Computed values

crystal  symmetry  theory  result
cubic TiAl₃  -  EAM (force field)  unit cell volume (Z = 1) 66.45 Å³; volume per atom 16.61 Å³
Tl₃UTe₄  #13  r²SCAN+rVV10  conventional cell volume 574.4 Å³; number of atoms in the cell 16; volume per atom 35.90 Å³
Ti₃InN₂  #194  PBEsol  unit-cell volume (Z = 2) 149.0 Å³; volume per atom 12.41 Å³
Ti₃VO₈  #21  r²SCAN+U  cell volume (24 atoms) 275.0 Å³
NOClF₄  #108  vdW-DF2  cell volume (28 atoms) 410.8 Å³
LaSbS₃  #14  r²SCAN+rVV10  unit cell volume 514.0 Å³; number of formula units Z 4; volume per atom 25.70 Å³
gamma-Ni  -  PBE  volume of the unit cell 43.23 Å³; number of atoms in the cell 4
Ca3ZnTa4N4O8  P-42m  HSE06  unit-cell volume (Z = 1) 238.6 Å³